DFT results

tetragonal lanthanum nickel rhodium antimonide (La2NiRh4Sb3) [P-4m2] by r2SCAN → La 5d projected DOS at the Fermi level (states/eV per La atom) 0.55, La 4f projected DOS at the Fermi level (states/eV per La atom) 0.069, Ni 3d projected DOS at the Fermi level (states/eV per Ni atom) 1.41, Rh 4d projected DOS at the Fermi level (states/eV per Rh atom) 0.64, Sb 5s projected DOS at the Fermi level (states/eV per Sb atom) 0.017, Sb 5p projected DOS at the Fermi level (states/eV per Sb atom) 0.31
La3PtGe3 [C2/m] by r2SCAN → La 5d projected DOS at the Fermi level (states/eV per La atom) 0.43, La 4f projected DOS at the Fermi level (states/eV per La atom) 0.048, Pt 5d projected DOS at the Fermi level (states/eV per Pt atom) 0.13, Ge 4s projected DOS at the Fermi level (states/eV per Ge atom) 0.016, Ge 4p projected DOS at the Fermi level (states/eV per Ge atom) 0.16
monoclinic erbium cobalt silicide (Er2Co3Si5) [C2/c] by r2SCAN → Er 5d projected DOS at the Fermi level (states/eV per Er atom) 0.36, Co 3d projected DOS at the Fermi level (states/eV per Co atom) 0.62, Si 3p projected DOS at the Fermi level (states/eV per Si atom) 0.17
monoclinic intermetallic FeNi2 [C2/m] by r2SCAN → Fe 3d projected DOS at the Fermi level (states/eV per Fe atom) 0.59, Ni 3d projected DOS at the Fermi level (states/eV per Ni atom) 0.69